| crystal | symmetry | functional | remark | result |
|---|---|---|---|---|
| P63/mcm Sc5Ge3(10-10) on R-3m LaCuO2(01-12) | - | r²SCAN+rVV10 | this method failed a lab check: work of separation | separation work 2.23 J m-2 |
| film of Ti3Al(10-10) on MgTe(10-10) | - | r²SCAN+rVV10 | - | shortest distance across the interface 2.61 angstrom; interface dipole potential -1.01 eV |
| BaGeTeO6 | #149 | r²SCAN + SOC | - | hole-band spin splitting 25 meV; CB spin splitting 0.00 meV |
| BaZnSbH | #156 | r²SCAN shifted to the HSE06 gap | - | no(589 nm) 4.42; c-axis refractive index at 589 nm 3.22 |